Simulation summary

According to r2SCAN, YAM (Y$_{4}$Al$_{2}$O$_{9}$) has a pressure derivative of the band gap of 51.6 meV/GPa, a calculated volumetric deformation potential of the energy gap of -6.68 eV, a calculated volume deformation potential of the minimum direct band gap of -6.05 eV and a B of 129 GPa.